CaPb₂Cd₅O₈ in I4/mmm by r2SCAN => ρ_calc 8.28 g/cm^3, formation energy ΔE_cp relative to the most competing phases 138 meV atom⁻¹, cohesion energy 3.61 eV atom⁻¹, total DOS at the Fermi energy 0.07 per eV per atom
a-Ge₀.₃₃As₀.₀₈Te₀.₅₉ by r²SCAN+rVV10 (remark: a learned potential made the glass) => volumetric mass density 5.373 g/cm^3, Young's modulus 23.818 GPa, mean coordination number (MCN) 2.760, average nearest-neighbor bond length 2.654 Å, formation energy per atom 0.059 eV atom⁻¹
NaRhGeO4 in P4122 by r2SCAN => ρ_calc 5.52 g/cm^3, formation energy ΔE_cp relative to the most competing phases -6 meV atom⁻¹, cohesion energy 4.67 eV atom⁻¹
amorphous Hf45Zr37Sc18 oxide by r²SCAN+rVV10 (remark: a learned potential made the glass) => density d 7.28 g/cm^3
Na₃CaNb₄O₁₂ in Pm by r²SCAN+rVV10 => ρ_calc 4.76 g/cm^3, formation energy ΔE_cp relative to the most competing phases -10 meV atom⁻¹, cohesion energy 6.24 eV atom⁻¹, total DOS at the Fermi energy 0.17 per eV per atom
CeMnSbO in P4/nmm by r2SCAN => ρ_calc 6.56 g/cm^3
rock-salt lead telluride in Fm3̄m by r2SCAN => ρ_calc 7.96 g/cm^3, formation energy ΔE_cp relative to the most competing phases -297 meV atom⁻¹, cohesion energy 3.05 eV atom⁻¹ [observed: density = 8.16 g/cm³ (300 K), cohesive energy = 465 kJ/mol (heats of formation)]
TbFe₄B in P6/mmm by r2SCAN => ρ_calc 8.29 g/cm^3, formation energy ΔE_cp relative to the most competing phases 20 meV atom⁻¹, total DOS at the Fermi energy 0.40 per eV per atom
CaNb2O(P4O13)(P2O7) in C2/m by r2SCAN => ρ_calc 2.83 g/cm^3
AlVO4 in F-43m by HSE06 => ρ_calc 1.90 g/cm^3, formation energy ΔE_cp relative to the most competing phases -51 meV atom⁻¹
TaV₃Ge₂C₂ in P3m1 by r2SCAN => ρ_calc 8.435 g/cm^3, average nearest-neighbor distance 2.201 Å, lattice parameter a 3.070 Å, c lattice constant 12.13 Å, mean distance between the germanium site and the 12 closest atoms 2.852 Å
Co5PtS8 in F-43m by r2SCAN => ρ_calc 5.84 g/cm^3